DFT results

Se [Pm-3m] was studied in LDA, where its cell volume V (1 atom) equals 22.08 Å³ and its volume per atom equals 22.08 Å³.

RbSrPSe2S2 [Pnma] was studied in r2SCAN+rVV10, where its cell volume V (Z = 4) equals 775.6 Å³ and its volume per atom equals 27.70 Å³.

C2SO4F4 [P21/c] was studied in r2SCAN+rVV10, where its cell volume V (Z = 4) equals 561.4 Å³.

Within MACE-MPA-0 (machine-learned potential), ScBi2AlO6 [Imm2] is found to have a cell volume V (Z = 2) of 263.3 Å³.

Within r²SCAN, BaZnO2 [Cmcm] is found to have a cell volume V (Z = 4) of 247.8 Å³.

Within GGA-PBEsol, IrCo4Ni3 [C2/m] is found to have a cell volume V of 175.8 Å³, a number of formula units Z of 2 and a volume per atom of 10.99 Å³.

Within GGA-PBEsol, Sc2Cu2Al [P4/mbm] is found to have a cell volume V (10 atoms) of 166.7 Å³ and a volume per atom of 16.67 Å³.

La2S2HF [P-6m2] was studied in GGA-PBEsol, where its cell volume V (6 atoms) equals 109.1 Å³.

Within PET-MAD-S 1.6 (machine-learned potential), Au6Sn3Bi [Cmc21] is found to have a cell volume V of 912.5 Å³ and a number of formula units Z of 4.

Within mBEEF, CdIn2HfO6 [P-6m2] is found to have a cell volume V of 141.4 Å³ and a number of formula units Z of 1.

Within r2SCAN+rVV10, YGaP2 [P3m1] is found to have a cell volume V (4 atoms) of 101.8 Å³ and a volume per atom of 25.46 Å³.

Within PET-OMat-S (machine-learned potential), Si2CGe [Pmn21] is found to have a cell volume V (8 atoms) of 120.5 Å³ and a volume per atom of 15.06 Å³.

ZrCoGa2 [I4mm] was studied in r²SCAN, where its cell volume V equals 1211 Å³, its number of atoms in the cell equals 80 and its volume per atom equals 15.14 Å³.

Within r²SCAN, WMoNi2 [Pm] is found to have a cell volume V of 51.89 Å³ and a number of atoms in the cell of 4.

HfZr3Si4 [Pmm2] was studied in GGA-PBEsol, where its cell volume V equals 140.9 Å³ and its number of atoms in the cell equals 8.

Within r²SCAN, Ta2AsTe2 [R3m] is found to have a cell volume V (hexagonal axes) of 359.8 Å³, a number of atoms in the cell of 15 and a volume per atom of 23.99 Å³.